First-principles data

With r2SCAN+rVV10, we obtain for C5H3CoN8NaO2 [C2/c] a net moment of 0.00 μB/formula unit.
Calculations on Sr2MnWO6 [P21/c] with HSE06 (remark: not the ground state) yield a net moment of 5.0 μB/formula unit.
Calculations on Ba2Ga [Pnma] with r2SCAN yield a net moment of 0.00 μB/formula unit.
Calculations on cubic bismuth stannate with r2SCANh yield a net moment of 0.00 μB/formula unit.
Calculations on Cs3NiGeO5 [P-1] with r2SCAN+U (remark: the magnetic order is undecided) yield a net moment of 1.0 μB/formula unit.
Calculations on CrAu3 [Pm-3m] with PBEsol yield a net moment of 4.55 μB/formula unit.
With MVS, we obtain for CrFe2AuN [P4/mmm] (remark: another spin order may be lower) a net moment of 8.04 μB/formula unit.
With r2SCAN+rVV10, we obtain for InSiTe3 [P63/mcm] a net moment of 0.00 μB/formula unit.
Calculations on Zr2VCu3 [R-3m] with optB88-vdW (remark: another spin order may be lower) yield a net moment of 1.01 μB/formula unit.
Calculations on NaCaRe3O12 [P63/m] with HSE06 yield a net moment of 0.00 μB/formula unit.
Calculations on VNiSb [P63/mmc] with r2SCAN yield a net moment of 0.00 μB/formula unit.
With r2SCAN, we obtain for EuGeN2 [I-42d] a net moment of 7.0 μB/formula unit.